compound & space group & method & current-weighted MFP at 300 K [nm] \\
\hline
CoLaPO & P4/nmm, no. 129 & DFT (PBEsol) & 11 \\